Calculated properties

According to DFT-r2SCAN, hexagonal Pd₂Ge in P6̄2m, No. 189 (biaxially strained by -2% in the (0001) plane) has a lowest zone-centre optic mode frequency (negative when imaginary) of 57.27 cm-1. According to DFT-r2SCAN, β-sodium metaaluminate has a Na a-axis RMS displacement at 298 K of 0.112 Å, an rms displacement of Na along the b axis at 298 K of 0.098 Å, a root mean square atomic displacement (Na, ∥ c, 298 K) of 0.116 Å, an Al a-axis RMS displacement at 298 K of 0.072 Å, an rms displacement of Al along the b axis at 298 K of 0.069 Å and a root mean square atomic displacement (Al, ∥ c, 298 K) of 0.072 Å. At the r2SCAN+rVV10 level, Ba3AlS4Cl in Pnma shows a shear modulus μ of 23.0 GPa, a modulus of elasticity of 59.3 GPa, a ν of 0.29, a ρ of 4.06 g/cc, a B of 45.7 GPa and a universal anisotropy index (5G_V/GR + KV/KR − 6) of 0.15. According to DFT-r2SCAN, a self-trapped hole polaron in Ba₃Sc(CO₃)F₇ in Cmcm, No. 63 has a polaron stabilization energy of 1.40 eV, an Et − Ev of 3.29 eV and a lattice distortion energy of 1.89 eV. At the DFT-r2SCAN level, MnSc2S4 in Fd-3m shows a Sc quadrupolar coupling magnitude of 0.827 MHz, a frequency of the uppermost Sc NQR line of 0.177 MHz, an electric field gradient (EFG) Vzz at sulfur nuclei of 2.74 ×10²¹ V/m², an EFG asymmetry parameter η at the S site of 0.00, a S quadrupolar coupling magnitude of 4.60 MHz and a frequency of the uppermost S NQR line of 2.30 MHz. At the DFT-r2SCAN level, Ti₂MnFe₃ in R3̄m, No. 166 shows a reflectance at 450 nm of 52 %, a reflectance at 550 nm of 62 %, a reflectance at 633 nm of 64 % and a reflectance at 650 nm of 64 %. According to r2SCAN+rVV10, GeSiS3 in P21/c has a mean phonon frequency ⟨ω⟩ for Ge atoms of 123 cm-1, a mean phonon frequency ⟨ω⟩ for Si atoms of 390 cm-1 and a mean phonon frequency ⟨ω⟩ for S atoms of 252 cm-1. According to DFT-r2SCAN, PdPtGa in Pnma, No. 62 has an average net Bader charge per Pd atom of -0.18 e, an average net Bader charge per Pt atom of -0.65 e and an average net Bader charge per Ga atom of 0.82 e. At the DFT-HSE06 level, Cs₂Rb₂CdP₂ in R3̄m, No. 166 shows a calculated smallest valence-to-conduction band separation at the same k-point of 1.66 eV and a calculated band-gap energy (incl. SOC) of 1.40 eV. According to r2SCAN+rVV10, Sr(0001) on a Cu₂HgGeS₄(110) substrate (remark: this method failed a lab check: work of separation) has an interfacial work of separation of 2.60 J/m2. At the HSE06+D3 level, Ag₂CdSiTe₃S in Cm, No. 8 shows a calculated E_gap of 1.30 eV. At the DFT-r2SCAN level, BiGeTe₃ in R3̄, No. 148 shows a ΔHf of -0.20 eV per atom. According to DFT-r2SCAN, Ca₄In₂O in I4₁/amd, No. 141 has a Ca 3d contribution to N(EF) in states per eV per Ca atom of 0.13, an In 5s contribution to N(EF) in states per eV per In atom of 0.029, an In 5p contribution to N(EF) in states per eV per In atom of 0.13 and an O 2p contribution to N(EF) in states per eV per O atom of 0.010. At the DFT-HSE06 level, 2H-tungsten telluride in P6₃/mmc, No. 194 (+1.5% uniaxial deformation along [112̄0]) shows a median optical transition energy of 4.042 eV. According to DFT-HSE06, ordered PbZr₀.₅Ti₀.₅O₃ in Cc, No. 9 has a calculated E_gap of 3.84 eV. At the DFT-r2SCAN level, MgAs₂O₆ in P3̄1m, No. 162 shows a lowest zone-centre optic mode frequency (negative when imaginary) of 196.1 cm-1.